Computed values

MgMnCu4 in F-43m was studied in DFT-r2SCAN, where its Mn 3d PDOS per atom integrated over occupied states equals 5.5, its Mn 3d-band center vs. EF (occupied states) equals -3.52 eV, its Cu 3d PDOS per atom integrated over occupied states equals 9.8 and its Cu 3d-band center vs. EF (occupied states) equals -3.20 eV.
Within DFT-r2SCAN, ScPt2Cu in #47 is found to have a Sc 3d PDOS per atom integrated over occupied states of 1.9, a Sc 3d-band center vs. EF (occupied states) of -2.86 eV, a Pt 5d PDOS per atom integrated over occupied states of 9.0, a Pt 5d-band center vs. EF (occupied states) of -3.39 eV, a Cu 3d PDOS per atom integrated over occupied states of 9.8 and a Cu 3d-band center vs. EF (occupied states) of -2.29 eV.
Within DFT-r2SCAN, PdPt14Ga in #38 is found to have a Ga 4p PDOS per atom integrated over occupied states of 2.2 and a Ga 4p-band center vs. EF (occupied states) of -4.83 eV.
Within DFT-r2SCAN, ScPtZnAl in #216 is found to have an Al 3p PDOS per atom integrated over occupied states of 2.8 and an Al 3p-band center vs. EF (occupied states) of -3.49 eV.
Within DFT-r2SCAN, KPt4Ge4 in #97 is found to have a K 3p PDOS per atom integrated over occupied states of 6.0, a K 3p-band center vs. EF (occupied states) of -14.61 eV, a Pt 5d PDOS per atom integrated over occupied states of 9.0, a Pt 5d-band center vs. EF (occupied states) of -3.83 eV, a Ge 4s PDOS per atom integrated over occupied states of 1.5 and a Ge 4s-band center vs. EF (occupied states) of -9.40 eV.
P4O7Se in #2 was studied in r²SCAN+rVV10, where its P 3p PDOS per atom integrated over occupied states equals 1.5, its P 3p-band center vs. VBM (occupied states) equals -5.65 eV, its O 2p PDOS per atom integrated over occupied states equals 4.7, its O 2p-band center vs. VBM (occupied states) equals -5.05 eV, its Se 4p PDOS per atom integrated over occupied states equals 4.4 and its Se 4p-band center vs. VBM (occupied states) equals -1.12 eV.
Cs3LaPm2S6 in C2/m was studied in r²SCAN+rVV10, where its S 3p PDOS per atom integrated over occupied states equals 4.9 and its S 3p-band center vs. VBM (occupied states) equals -1.10 eV.
Ag4In3Sn2 in #12 was studied in DFT-r2SCAN, where its Sn 5s PDOS per atom integrated over occupied states equals 1.6, its Sn 5s-band center vs. EF (occupied states) equals -7.02 eV, its Sn 5p PDOS per atom integrated over occupied states equals 2.7 and its Sn 5p-band center vs. EF (occupied states) equals -3.03 eV.
Fr4TcO5 in #79 was studied in DFT-r2SCAN, where its Tc 4d PDOS per atom integrated over occupied states equals 4.4, its Tc 4d-band center vs. VBM (occupied states) equals -5.73 eV, its O 2p PDOS per atom integrated over occupied states equals 5.0 and its O 2p-band center vs. VBM (occupied states) equals -3.79 eV.
Cr(SeO3)F in #2 was studied in r²SCAN+U, where its Cr 3d PDOS per atom integrated over occupied states equals 4.0, its Cr 3d-band center vs. VBM (occupied states) equals -2.34 eV, its Se 4p PDOS per atom integrated over occupied states equals 2.1, its Se 4p-band center vs. VBM (occupied states) equals -5.23 eV, its O 2p PDOS per atom integrated over occupied states equals 4.9 and its O 2p-band center vs. VBM (occupied states) equals -3.28 eV.
Y2SiP in #63 was studied in DFT-r2SCAN, where its Y 4d PDOS per atom integrated over occupied states equals 2.1, its Si 3p PDOS per atom integrated over occupied states equals 3.0, its Si 3p-band center vs. EF (occupied states) equals -2.97 eV, its P 3p PDOS per atom integrated over occupied states equals 4.0 and its P 3p-band center vs. EF (occupied states) equals -2.75 eV.
Within DFT-r2SCAN, SrPtGe in #109 is found to have a Pt 5d PDOS per atom integrated over occupied states of 9.2, a Pt 5d-band center vs. EF (occupied states) of -3.37 eV, a Ge 4s PDOS per atom integrated over occupied states of 1.6, a Ge 4s-band center vs. EF (occupied states) of -8.72 eV, a Ge 4p PDOS per atom integrated over occupied states of 3.2 and a Ge 4p-band center vs. EF (occupied states) of -2.79 eV.
Y6GaSi2 in #71 was studied in DFT-r2SCAN, where its Si 3p PDOS per atom integrated over occupied states equals 3.1 and its Si 3p-band center vs. EF (occupied states) equals -2.61 eV.
Within DFT-r2SCAN, Cu5Ga2S7 in #5 is found to have a Cu 3d PDOS per atom integrated over occupied states of 9.6, a Cu 3d-band center vs. EF (occupied states) of -2.31 eV, a Ga 4s PDOS per atom integrated over occupied states of 1.0, a Ga 4s-band center vs. EF (occupied states) of -8.23 eV, a Ga 4p PDOS per atom integrated over occupied states of 1.7 and a S 3p PDOS per atom integrated over occupied states of 4.8.
Within DFT-r2SCAN, LaRhTe in #194 is found to have a Te 5s PDOS per atom integrated over occupied states of 1.5, a Te 5s-band center vs. EF (occupied states) of -12.59 eV, a Te 5p PDOS per atom integrated over occupied states of 4.2 and a Te 5p-band center vs. EF (occupied states) of -4.50 eV.
CrAg7 in #225 was studied in DFT-r2SCAN, where its Cr 3d PDOS per atom integrated over occupied states equals 5.0, its Cr 3d-band center vs. EF (occupied states) equals -1.59 eV, its Ag 4d PDOS per atom integrated over occupied states equals 9.9 and its Ag 4d-band center vs. EF (occupied states) equals -4.86 eV.
Cs12PaO7 in #148 was studied in r²SCAN+rVV10, where its Cs 5p PDOS per atom integrated over occupied states equals 5.9, its Cs 5p-band center vs. EF (occupied states) equals -10.08 eV, its Pa 6d PDOS per atom integrated over occupied states equals 1.8, its Pa 6d-band center vs. EF (occupied states) equals -3.42 eV, its Pa 5f PDOS per atom integrated over occupied states equals 1.5 and its Pa 5f-band center vs. EF (occupied states) equals -2.54 eV.
YAgZn in #12 was studied in DFT-r2SCAN, where its Y 4d PDOS per atom integrated over occupied states equals 2.3, its Y 4d-band center vs. EF (occupied states) equals -1.96 eV, its Ag 4d PDOS per atom integrated over occupied states equals 9.8, its Ag 4d-band center vs. EF (occupied states) equals -5.26 eV, its Zn 3d PDOS per atom integrated over occupied states equals 10 and its Zn 3d-band center vs. EF (occupied states) equals -7.32 eV.
Within DFT-r2SCAN, LaPd5InP2 in #123 is found to have an In 5s PDOS per atom integrated over occupied states of 1.2, an In 5s-band center vs. EF (occupied states) of -6.27 eV, an In 5p PDOS per atom integrated over occupied states of 2.0, an In 5p-band center vs. EF (occupied states) of -3.65 eV, a P 3p PDOS per atom integrated over occupied states of 3.5 and a P 3p-band center vs. EF (occupied states) of -4.70 eV.
Within r²SCAN+rVV10, Rb3PbCl5 in #62 is found to have a Rb 4p PDOS per atom integrated over occupied states of 6.0, a Rb 4p-band center vs. VBM (occupied states) of -8.69 eV, a Pb 6s PDOS per atom integrated over occupied states of 1.9, a Pb 6s-band center vs. VBM (occupied states) of -5.62 eV, a Pb 6p PDOS per atom integrated over occupied states of 1.3 and a Cl 3p PDOS per atom integrated over occupied states of 5.7.
C6H4BClF3NO2 in #15 was studied in r²SCAN+rVV10, where its O 2p PDOS per atom integrated over occupied states equals 4.9, its O 2p-band center vs. VBM (occupied states) equals -3.29 eV, its N 2p PDOS per atom integrated over occupied states equals 3.6, its N 2p-band center vs. VBM (occupied states) equals -3.74 eV, its Cl 3p PDOS per atom integrated over occupied states equals 5.1 and its Cl 3p-band center vs. VBM (occupied states) equals -2.44 eV.
VRh5 in #65 was studied in DFT-r2SCAN, where its V 3d PDOS per atom integrated over occupied states equals 3.7, its V 3d-band center vs. EF (occupied states) equals -2.39 eV, its Rh 4d PDOS per atom integrated over occupied states equals 8.2 and its Rh 4d-band center vs. EF (occupied states) equals -3.06 eV.
Within DFT-r2SCAN, KAc2CuO5 in #127 is found to have an Ac 5f PDOS per atom integrated over occupied states of 0.4, an Ac 5f-band center vs. VBM (occupied states) of -1.65 eV, an O 2p PDOS per atom integrated over occupied states of 4.8 and an O 2p-band center vs. VBM (occupied states) of -1.84 eV.
Within r²SCAN+U, Tl2FeRhO6 in R3 is found to have a Rh 4d PDOS per atom integrated over occupied states of 7.2, a Rh 4d-band center vs. EF (occupied states) of -2.43 eV, an O 2p PDOS per atom integrated over occupied states of 4.9 and an O 2p-band center vs. EF (occupied states) of -3.84 eV.